Computed values

When ordered Al0.5In0.5OCl [Pmm2, no. 25] is calculated with optB88-vdW, the cell volume V is 103.8 Å³ and the number of atoms in the cell is 6. We ran PET-OMAD-S (machine-learned potential) on KRhTe2 [P-3m1, no. 164] and found that its cell volume V (4 atoms) is 110.2 Å³ and its volume per atom is 27.56 Å³. When ordered CsPbI2.25Br0.75 [Pm, no. 6] is calculated with HSE06, the cell volume V (20 atoms) is 915.1 Å³ and the volume per atom is 45.76 Å³. We ran r2SCAN+D3(BJ) on YCu2P2Te2O4 [I4/mmm, no. 139] and found that its cell volume V is 340.9 Å³, its number of atoms in the cell is 22 and its volume per atom is 15.50 Å³. We ran BLYP on Fe2Mo3O8 [P6_3mc, no. 186] and found that its cell volume V (26 atoms) is 301.6 Å³. We ran GGA-PBEsol on NbWMoSi6 [Fmm2, no. 42] and found that its cell volume V is 492.5 Å³ and its number of formula units Z is 4. We ran r²SCAN on MgAl2SiAs4 [Cmcm] and found that its cell volume V is 773.1 Å³ and its number of formula units Z is 4. We ran MACE-MPA-0 (machine-learned potential) on NiCu5 [Cmmm, no. 65] and found that its cell volume V (Z = 2) is 141.8 Å³. We ran HSE06 on HfTaGa [Fmmm, no. 69] and found that its cell volume V (Z = 8) is 434.1 Å³. We ran LDA on KBO2 [R-3c, no. 167] and found that its cell volume V (hexagonal axes, 72 atoms) is 944.6 Å³. We ran r²SCAN on Sc4Mg3Zn [P4/mmm] and found that its cell volume V is 176.2 Å³ and its number of formula units Z is 1. When Pt2OCl2 [I4_1/amd, no. 141] is calculated with GGA-PBEsol, the cell volume V (20 atoms) is 408.6 Å³ and the volume per atom is 20.43 Å³. When LaMgBi2 [P4/nmm, no. 129] is calculated with GGA-PBEsol, the cell volume V (Z = 2) is 231.7 Å³ and the volume per atom is 28.96 Å³. We ran SevenNet-0+D3(BJ) (machine-learned potential) on Cu4UO5 [I4/m, no. 87] and found that its cell volume V is 231.2 Å³ and its number of atoms in the cell is 20. We ran r2SCAN+rVV10 on BaFe(CN)3 [P63/m] and found that its cell volume V (Z = 2) is 224.5 Å³ and its volume per atom is 14.03 Å³. When ordered InGa0.5Al0.5S3 [R3, no. 146] is calculated with GGA-PBEsol, the cell volume V (hexagonal axes, 30 atoms) is 586.7 Å³. We ran MACE-MPA-0 (machine-learned potential) on Zn2SbTaAs4 [Pmm2, no. 25] and found that its cell volume V (8 atoms) is 204.4 Å³. When NbC [P63/mmc] is calculated with MACE-MPA-0 (machine-learned potential), the cell volume V (Z = 2) is 52.88 Å³. When Li24RhNb7O32 [Cm, no. 8] is calculated with r²SCAN, the cell volume V is 1178 Å³ and the number of atoms in the cell is 128. We ran optB86b-vdW on KRu11O44(BrO3) [P1, no. 1] and found that its cell volume V (60 atoms) is 943.2 Å³. We ran PET-OMAD-S (machine-learned potential) on BaSr3Ni4Si4 [I4mm] and found that its cell volume V (24 atoms) is 548.4 Å³. When TaWRe [Amm2, no. 38] is calculated with MACE-MPA-0 (machine-learned potential), the cell volume V is 195.5 Å³ and the number of formula units Z is 4. When K2VO3 [Cmce, no. 64] is calculated with r²SCAN, the cell volume V is 831.8 Å³, the number of atoms in the cell is 48 and the volume per atom is 17.33 Å³. When Mg3HgS4 [P-43m, no. 215] is calculated with SCAN, the cell volume V is 186.4 Å³ and the number of formula units Z is 1. When HgBeS2 [Cm] is calculated with PET-OMat-S (machine-learned potential), the cell volume V (Z = 4) is 315.4 Å³. We ran r2SCAN+SOC on Cu2CdIn2Se5 [Cm, no. 8] and found that its cell volume V (Z = 2) is 507.9 Å³. When Al5Sn3 [P4/mmm, no. 123] is calculated with GGA-PBEsol, the cell volume V is 163.2 Å³ and the number of formula units Z is 1. We ran r²SCAN on Rb2SrMgI6 [Cmc2_1, no. 36] and found that its cell volume V (Z = 4) is 1918 Å³. We ran GGA-PBEsol on CsTlPdSe2 [Imm2] and found that its cell volume V (Z = 2) is 290.9 Å³. When MoAs2Te2 [P3m1, no. 156] is calculated with r2SCAN+rVV10, the cell volume V (5 atoms) is 129.5 Å³. When CBrN [R3m, no. 160] is calculated with PET-MAD-S 1.6+D3(BJ) (machine-learned potential), the cell volume V (hexagonal axes) is 196.4 Å³ and the number of formula units Z is 3. When Cr2GaC MAX phase is calculated with PET-OMat-S (machine-learned potential), the cell volume V (Z = 2) is 89.48 Å³ and the volume per atom is 11.19 Å³.